We ran r2SCAN on LaF3 (P63/mmc) and found that its average electron effective mass is 43.00 m_0.

We ran r2SCAN on mottramite (lead copper vanadate hydroxide) and found that its average electron effective mass is 11.00 m_0.

We ran r2SCAN+D3(BJ) on monoclinic tetraphosphorus nonasulfide (P2₁/c, No. 14) (uniaxial strain ∥ [100]: +2%) (remark: doubtful: two programs disagree under rVV10) and found that its average electron effective mass is 1.72 m_0.

When hexagonal Rb₅KBi₂ (P6̄m2, No. 187) is calculated with r2SCAN+rVV10, the average electron effective mass is 0.12 m_0.

We ran r2SCAN+rVV10 on triclinic C₁₇H₁₆N₂ (P1̄, No. 2) and found that its average electron effective mass is 6.00 m_0.

When rhombohedral Ni₂MnGeO₆ (R3, No. 146) is calculated with r2SCAN+U, the average electron effective mass is 2.10 m_0.

We ran HSE06+D3 on triclinic tungsten thiotetrabromide (P1̄, No. 2) (under 0.5 GPa) and found that its average electron effective mass is 3.27 m_0.

When orthorhombic scandium oxysulfide (Immm, No. 71) is calculated with OFR2, the average electron effective mass is 0.70 m_0.

We ran r2SCAN on triclinic C₈H₇ClO₂Ru (P1̄, No. 2) (under biaxial strain of +1% in the (001) plane) (remark: doubtful) and found that its average electron effective mass is 3.27 m_0.

When monoclinic SnSi₅ (P2/c, No. 13) is calculated with TPSS, the average electron effective mass is 0.28 m_0.

When orthorhombic rubidium disulfide (Immm, No. 71) is calculated with r2SCAN+rVV10, the average electron effective mass is 0.70 m_0.

When tetragonal Zr₃GeO₈ (I4̄2m, No. 121) is calculated with r2SCAN, without spin-orbit coupling, over all directions, the average electron effective mass is 1.52 m_0.

When triclinic KOsH₂Cl₈ (P1̄, No. 2) is calculated with r2SCAN+rVV10, the average electron effective mass is 42.00 m_0.

We ran r2SCAN on LiBaAgSiS4 (I-4) and found that its average electron effective mass is 0.49 m_0.

When Rb2PbS2 (P21/c) is calculated with r2SCAN+rVV10, the average electron effective mass is 0.86 m_0.

When monoclinic Sr₃YFe₂O₈ (Cm, No. 8) is calculated with r2SCAN+U, the average electron effective mass is 0.35 m_0.